Ba2UO2(PO4)2 (C2/m), (100) surface, ending in O over Ba, from the bulk band edges
functional: HSE06
surface ionization energy: 7.89 eV

La8PtCu2 (C2/m)
functional: r2SCAN
unscreened plasma energy of free electrons: 2.47 eV
least unscreened plasma energy over polarisations: 1.97 eV
lowest plasmon: 10.69 eV
plasmonic quality −ε1/ε2 at 633 nm: 0.49
sunlight absorbed by an opaque piece: 34 %
daylight through a 10 nm film: 23 %